DFT results

According to MACE-MPA-0 (machine-learned potential), BiIn₂Sb (space group P4̄m2) has a cell volume of 150.7 Å³, a number of formula units Z of 1 and a volume per atom of 37.67 Å³.

At the optB86b-vdW level, γ-Ag2WO4 (space group Fd-3m) shows a unit cell volume (Z = 8) of 818.7 Å³ and a volume per atom of 14.62 Å³.

According to DFT (PBE), B₃C₂N₃ (space group R3m) has a conventional cell volume (hexagonal axes, 24 atoms) of 142.1 Å³.

At the PET-OMat-S (machine-learned potential) level, NiLiP (space group P4/nmm) shows a unit-cell volume of 80.75 Å³ and a number of formula units Z of 2.

According to r²SCAN+U+rVV10, MnZnKBr₅ (space group C2/c) has a unit-cell volume of 954.6 Å³ and a number of atoms in the cell of 32.

At the r2SCAN meta-GGA level, In₃Ba₄ (space group C2/c) shows a unit cell volume (Z = 4) of 1130 Å³ and a volume per atom of 40.36 Å³.

At the MACE-MPA-0 (machine-learned potential) level, NbGa₂SbO₈ (space group Cm) shows a unit cell volume (24 atoms) of 310.3 Å³.

At the HSE06 hybrid DFT level, SrGe₃As₂O₁₂ (space group P3̄) shows a unit cell volume (18 atoms) of 194.4 Å³.

At the r2SCAN meta-GGA level, Au₄Cu₅Si (space group Cmmm) shows a cell volume V of 279.8 Å³ and a number of atoms in the cell of 20.

According to MACE-MPA-0 (machine-learned potential), Bi₃SnAu₃ (space group R3̄) has a volume of the conventional unit cell (hexagonal axes, 42 atoms) of 1128 Å³.

At the rigid-ion Morse (force field) level, TiZr₃O₈ (space group Pmm2) shows a cell volume of 135.9 Å³ and a number of formula units Z of 1.

At the r2SCAN meta-GGA level, BaRh2Si9 (space group C2/c) shows a volume of the conventional unit cell of 832.3 Å³, a number of atoms in the cell of 48 and a volume per atom of 17.34 Å³.

According to PET-OMat-S (machine-learned potential), AgSrAsO₄ (space group Cmcm) has a unit cell volume of 443.1 Å³ and a number of formula units Z of 4.

According to r²SCAN+rVV10, NaHfSe2 (space group R-3m) has a unit cell volume (hexagonal axes, Z = 3) of 261.0 Å³ and a volume per atom of 21.75 Å³.

According to r2SCAN meta-GGA, ZnBaSi (space group P6₃/mmc) has a volume of the conventional unit cell (Z = 2) of 161.3 Å³.

At the r²SCAN+rVV10 level, PuRa₂S₆ (space group P4₂/nmc) shows a volume of the unit cell (18 atoms) of 484.4 Å³ and a volume per atom of 26.91 Å³.

At the r2SCAN meta-GGA level, Cu2CdTiSeS3 (space group P1) shows a cell volume (Z = 1) of 167.0 Å³.

At the DFT (PBEsol) level, ilmenite SnCdO₃ shows a unit cell volume (hexagonal axes) of 391.9 Å³ and a number of formula units Z of 6.

At the SevenNet-l3i5 (machine-learned potential) level, Ni5Pt3Pd6Al2 (space group C2) shows a unit cell volume of 447.0 Å³ and a number of formula units Z of 2.

At the MS1 level, AgLaYAl (space group F-43m) shows a volume of the unit cell (16 atoms) of 419.5 Å³.

According to rev-vdW-DF2, TiSc₂S₅ (space group C2/m) has a conventional cell volume of 333.0 Å³, a number of atoms in the cell of 16 and a volume per atom of 20.81 Å³.

At the vdW-DF-cx level, HfV3Al2C2 (space group P3m1) shows a unit cell volume of 102.7 Å³ and a number of atoms in the cell of 8.

According to r2SCAN meta-GGA, LiMgP (space group P4/nmm) has a unit-cell volume (Z = 2) of 113.5 Å³.

According to DFT-LDA, AlRuMo (space group P6̄m2) has a unit cell volume of 42.17 Å³ and a number of formula units Z of 1.